{"compound": "Cu2Au3Ge", "space_group": "P4/mmm", "method": "r2SCAN meta-GGA", "unit cell volume [Å³]": 94.62, "number of atoms in the cell": 6, "volume per atom [Å³]": 15.77}
{"compound": "YHf2B6", "space_group": "R-3m", "method": "PET-OMAD-S (machine-learned potential)", "unit cell volume (hexagonal axes) [Å³]": 280.1, "number of atoms in the cell": 27}
{"compound": "CaNb3O6", "space_group": "Immm", "method": "r2SCAN meta-GGA", "unit cell volume (Z = 4) [Å³]": 487.6}
{"compound": "Li2ZnF4", "space_group": "I4/mmm", "method": "PET-MAD-S 1.6 (machine-learned potential)", "unit cell volume (14 atoms) [Å³]": 164.7}
{"compound": "MgTe", "space_group": "P4/nmm", "method": "HSE06+D3", "unit cell volume (4 atoms) [Å³]": 124.7}
{"compound": "Ce2CuS4", "space_group": "I4/mmm", "method": "SevenNet-0 (machine-learned potential)", "unit cell volume (14 atoms) [Å³]": 299.0}
{"compound": "Pb2SiGeO8", "space_group": "Pm", "method": "DFT (PBE)", "unit cell volume [Å³]": 139.8, "number of formula units Z": 1, "volume per atom [Å³]": 11.65}
{"compound": "ZnGa2GeN4", "space_group": "I-4", "method": "r2SCAN meta-GGA", "unit cell volume [Å³]": 182.1, "number of atoms in the cell": 16}
{"compound": "Lu4Sc2Zn5Si", "space_group": "Cm", "method": "r2SCAN meta-GGA", "unit cell volume [Å³]": 475.8, "number of formula units Z": 2}
{"compound": "Sn3Ge3Si2", "space_group": "Pmm2", "method": "DFT (PBEsol)", "unit cell volume [Å³]": 210.3, "number of atoms in the cell": 8}
{"compound": "Hf2Mo2C3N", "space_group": "Pmmm", "method": "HSE06 hybrid DFT", "unit cell volume (Z = 1) [Å³]": 90.41}
{"compound": "Zn4SeS2Te", "space_group": "Amm2", "method": "Stillinger-Weber (force field)", "unit cell volume [Å³]": 366.5, "number of atoms in the cell": 16}
{"compound": "YInI4", "space_group": "C2/m", "method": "r2SCAN+rVV10", "unit cell volume (Z = 2) [Å³]": 511.1}
{"compound": "Y2ScAlN4", "space_group": "C2/m", "method": "DFT (PBEsol)", "unit cell volume [Å³]": 193.1, "number of formula units Z": 2}
{"compound": "NiAl2", "space_group": "Immm", "method": "DFT-LDA", "unit cell volume [Å³]": 76.55, "number of formula units Z": 2}
{"compound": "KCrSe2", "space_group": "R-3m", "method": "r2SCAN meta-GGA", "unit cell volume (hexagonal axes) [Å³]": 282.4, "number of atoms in the cell": 12}